* CdAg₂GeS₄ (No. 31), indium substitutional on cadmium, in the growth limit that most favours this defect: r2SCAN with HSE06 band edges charge-state +1 formation energy (EF at the VB maximum) -0.75 eV, charge-state -1 formation energy (EF at the VB maximum) 2.65 eV
* FeV3O8 (P-1): r2SCAN+U modulus of rigidity (G) 63.4 GPa, Young's modulus (Y) 168 GPa, Poisson's ratio ν 0.33, crystal density 4.05 g/cm3, K 162 GPa, universal anisotropy factor AU 0.28
* Ba2GaSn3 (Cm): r2SCAN meta-GGA (remark: metallic, and in good metals electrons carry most of the heat) Pugh ratio (K/G) 1.48, longitudinal sound velocity vL 3.54 km s⁻¹, transverse speed of sound 2.11 km s⁻¹, average sound velocity 2.34 km s⁻¹, Debye temperature TD 215 K, minimum lattice contribution to the thermal conductivity 0.41 W/m-K
* Mo₂Ta (No. 129): HSE06 hybrid DFT average DOS within approximately ±0.2 eV of the Fermi level 0.336 states/eV per atom
* C₅H₁₁GdO₈ (No. 11): r2SCAN+rVV10 crystal density 2.53 g/cm3
* PuNiHgO₆ (No. 15): r2SCAN+U energy separation to the next valence band of the same spin 0.00 eV
* IrTiSr₂O₆ (No. 12), T = 600 K: r2SCAN meta-GGA frequency below which phonons contribute 50% of κL 92 1/cm, frequency below which phonons contribute 90% of κL 286 1/cm
* hexagonal MoP(0001)/TiO₂(112) [I4₁/amd] interface: r2SCAN+rVV10 with HSE06 band edges (remark: this method failed a lab check: a barrier's change between two metals on one substrate) n-type Schottky barrier height 0.277 eV, p-type Schottky barrier height 3.31 eV
* MgI₂ (No. 166), sheet, number of layers: 1: r2SCAN+rVV10 cleaving energy 0.18 J m-2
* Al₃Sr₃Si₂SbO₁₄ (No. 150): CHGNet 0.3.0+D3(BJ) (machine-learned potential) cell volume per atom 12.8 A^3/atom
* AuPuSbH (No. 129): r2SCAN meta-GGA N(EF) including spin-orbit coupling 0.47 per eV per atom
* Pu2OCl3 (C2/m): r2SCAN meta-GGA shortest Pu–O distance 2.31 angstrom, shortest Pu–Cl distance 2.82 angstrom
* NaIO₂F₂ (No. 63): r2SCAN meta-GGA electron effective mass m* 2.00 mₑ
* RbPuO₅As (No. 15): r2SCAN+U ΔE_hull 31 meV/atom, crystal density 5.96 g/cm3
* LuAgC₂O₆ (No. 15): r2SCAN meta-GGA electron effective mass at 15° from [101] 0.60 mₑ, electron effective mass along b 0.88 mₑ, electron effective mass at 3° from [101̄] 1.1 mₑ
* Al₂Pt₂NiCoTi₂ (No. 115): r2SCAN meta-GGA number of 5d electrons per platinum atom in filled states 8.9, occupied Pt 5d band center relative to the Fermi level -4.78 eV, number of 3p electrons per aluminum atom in filled states 2.6, occupied Al 3p band center relative to the Fermi level -4.05 eV
* PtW₈ (No. 139): EAM (force field) cell volume per atom 16.0 A^3/atom
* CdSe (P42/mnm), on the lattice of CdS: r2SCAN meta-GGA theoretical minimum vertical band gap 1.503 eV; vs measured: unstrained CdSe (α, P63mc): band gap = 1.74 eV (298 K)
* BaLiB₃S₆ (No. 9): r2SCAN meta-GGA largest phonon frequency in the Brillouin zone 957 1/cm, frequency of the uppermost LO branch as q → 0 957 1/cm, average phonon wavenumber 349 1/cm, Debye temperature ΘD based on the mean phonon frequency ⟨ω⟩ 669 K, largest frequency gap in the phonon band structure 323 1/cm, zero-point energy 64.9 meV/atom
* BaPdAl9 (P63/mmc): r2SCAN meta-GGA L* 86, CIE a* 0.00, b* (CIELAB color) -2, CIE 1976 a,b chroma 2
* Ti₃Cr₂SiO₁₀ (No. 5): r2SCAN+U K0 150 GPa
* Sn₂O₃ (No. 12): r2SCAN+rVV10 bandgap pressure coefficient αP -130 meV/GPa, theoretical bandgap volume deformation potential αV 3.40 eV, theoretical derivative of the smallest direct gap with respect to ln V 4.16 eV, K 26.2 GPa
* SnAg₂CaS₄ (No. 121): PET-OMAD-S (machine-learned potential) (remark: without LO-TO splitting) highest optical phonon frequency at Γ 340 1/cm
* cubic SrGeO₃(1 1 0), terminated by half a layer of O over SrGeO, from the bulk band edges: r2SCAN meta-GGA E_vac − E_CBM 6.35 eV